Calculated properties

## VCrIr3Mn3 (space group P-6m2)
hybrid DFT (HSE06) results
remark: doubtful: a missing or small moment may come from starting with too little spin, or none
lowest optical-branch frequency at the BZ center (negative for an imaginary mode): -286.1 cm⁻¹

## Cu3In2AlO6 (space group C2/m)
PET-OMat-S (machine-learned potential) results
lowest optical-branch frequency at the BZ center (negative for an imaginary mode): 75.30 cm⁻¹
direction-averaged lattice contribution to the thermal conductivity at 300 K: 13.22 W/m-K
isotropic average of the lattice thermal conductivity tensor at 300 K in the absence of isotopic disorder: 13.30 W/m-K